Simulation summary

Calculations on NiFe [R-3m] with GGA-PBEsol yield a unit cell volume (hexagonal axes, Z = 3) of 64.69 Å³.

Calculations on RbGeVO₄ [Pna2₁] with PBE+U yield a cell volume (28 atoms) of 506.5 Å³.

With r²SCAN, we obtain for AgYS2O8 [C2/m] a unit-cell volume of 354.7 Å³, a number of formula units Z of 2 and a volume per atom of 14.78 Å³.

Calculations on BaSrHgAs₂ [Cmc2₁] with r²SCAN+rVV10 yield a conventional cell volume (Z = 4) of 597.8 Å³.